Calculated properties

At the r2SCAN level, Ta₄CrMn₃ [P4/mmm] shows a site moments (Cr) of 1.00 μB.
At the r2SCAN level, Ca₃EuCl₄F₄ [P4mm] shows a site moments (Eu) of 6.75 μB.